| Compound | Space group | Method | Result |
|---|---|---|---|
| La4SeS3 | Pm-3m | r²SCAN+rVV10 | 5d-projected electron count per La site in the occupied bands 2.1; 4f-projected electron count per La site in the occupied bands 0.2; band center ε_4f − EF of occupied La states -2.36 eV; 4p-projected electron count per Se site in the occupied bands 4.3; band center ε_4p − EF of occupied Se states -4.56 eV; 3p-projected electron count per S site in the occupied bands 4.5 |
| Hf3FeN | Cmcm | r²SCAN | 5d-projected electron count per Hf site in the occupied bands 2.9; band center ε_5d − EF of occupied Hf states -2.23 eV; 3d-projected electron count per Fe site in the occupied bands 6.8; band center ε_3d − EF of occupied Fe states -1.85 eV; 2p-projected electron count per N site in the occupied bands 4.1; band center ε_2p − EF of occupied N states -4.95 eV |
| CsAcZnO3 | P2_1/m | r²SCAN | 5f-projected electron count per Ac site in the occupied bands 0.5; occupied Ac 5f band centre relative to the VBM -1.21 eV; 2p-projected electron count per O site in the occupied bands 5.0; occupied O 2p band centre relative to the VBM -1.28 eV |
| La4PtSn3 | Pmm2 | r²SCAN | 5s-projected electron count per Sn site in the occupied bands 1.3; band center ε_5s − EF of occupied Sn states -7.24 eV; 5p-projected electron count per Sn site in the occupied bands 2.8; band center ε_5p − EF of occupied Sn states -1.95 eV |
| Tl2Cu2ZrSe4 | C2/m | r²SCAN | 4p-projected electron count per Se site in the occupied bands 4.7; occupied Se 4p band centre relative to the VBM -3.42 eV |
| EuAg4In8 | I4/mmm | r²SCAN | 5d-projected electron count per Eu site in the occupied bands 1.7; band center ε_5d − EF of occupied Eu states -2.75 eV; 4f-projected electron count per Eu site in the occupied bands 6.9; band center ε_4f − EF of occupied Eu states -0.56 eV; 4d-projected electron count per Ag site in the occupied bands 9.8; band center ε_4d − EF of occupied Ag states -5.48 eV |
| KH2PO4 | P21/c | r²SCAN | 2p-projected electron count per O site in the occupied bands 5.1; occupied O 2p band centre relative to the VBM -2.53 eV |
| BaLa3Ti4O12 | P1 | r²SCAN+U | 3d-projected electron count per Ti site in the occupied bands 2.1; occupied Ti 3d band centre relative to the VBM -4.14 eV; 2p-projected electron count per O site in the occupied bands 4.9; occupied O 2p band centre relative to the VBM -4.85 eV |